TiMnCu4Ga2 (P4/mmm) / r2SCAN / Ti magnetic moment 0.11 μ_B / Mn magnetic moment 3.85 μ_B
YbRh (Pm-3m, No. 221) / r2SCAN / Yb magnetic moment 0.55 μ_B
Li$_{4}$NiV$_{3}$(PO$_{4}$)$_{4}$ (Pm, No. 6) / r²SCAN+U / Ni magnetic moment -1.71 μ_B
CrNiPd$_{2}$ (P4/mmm, No. 123) / r2SCAN / Ni magnetic moment 0.64 μ_B / Pd magnetic moment 0.08 μ_B
VFe$_{2}$Pt$_{2}$ (C2/m, No. 12) / r2SCAN / V magnetic moment -1.79 μ_B / Fe magnetic moment 3.15 μ_B / Pt magnetic moment 0.23 μ_B
Li4CeP2 (R-3m) / r2SCAN / Ce magnetic moment 1.11 μ_B
FePt (iron platinum) (C2/m, No. 12) / r2SCAN / Fe magnetic moment 3.25 μ_B / Pt magnetic moment 0.39 μ_B; vs measured: FePt (CuAuI type, P4/mmm): ordered moment = 2.8 μB (for Fe, 300 K, ordered, moment parallel to c, neutron diffraction)
Ni$_{3}$Pt (Cmcm, No. 63) / r2SCAN / Pt magnetic moment 0.37 μ_B